- Au(111) (Fm-3m)/BeSe(110) (F-43m) junction: r2SCAN+rVV10 (remark: this method failed a lab check: work of separation) W_sep 0.780 J m-2
- Fd-3m NdPt2(100) on I-4 ZnGa2Se4(100): r2SCAN+rVV10 (remark: this method failed a lab check: work of separation) W_sep 2.16 J m-2
- SrBi2O4(100) (C2/m)/SrAgP(10-14) (P63/mmc) junction: r2SCAN+rVV10 W_sep 0.487 J m-2, shortest film–substrate distance 2.71 angstrom, interfacial dipole energy -1.04 eV
- Nb2AlC(0001) (P63/mmc)/TiN(100) (Fm-3m) junction, lattice match 2: r2SCAN+rVV10 W_sep 2.76 J m-2, shortest film–substrate distance 2.24 angstrom, contact potential difference Φ(Nb2AlC) − Φ(TiN) 2.02 eV
- Pm-3n Nb3Sn(110) on R-3c LaAlO3(11-20): r2SCAN+rVV10 (remark: this method failed a lab check: work of separation) W_sep 2.16 J m-2
- ZnO(10-10) (P63mc)/Ca2ZnN2(001) (I4/mmm) junction, lattice match 2: r2SCAN+rVV10 W_sep 1.35 J m-2, shortest film–substrate distance 2.01 angstrom, interfacial dipole energy 1.99 eV
- YCuS2(100) (Pnma)/AgAlTe2(103) (I-42d) junction: r2SCAN+rVV10 W_sep 0.76 J m-2, shortest film–substrate distance 2.24 angstrom, interfacial dipole energy -0.67 eV
- TiAl3(112) (I4/mmm)/CaSb2O6(10-11) (P-31m) junction, lattice match 4: r2SCAN+rVV10 (remark: this method failed a lab check: work of separation) W_sep 2.51 J m-2